DFT (r2SCAN) run on MgZn2As2 (P-3m1), temperature: 300 finished: lattice thermal conductivity along c at 300 K by the Boltzmann equation in r2SCAN = 1.80 W/(m K)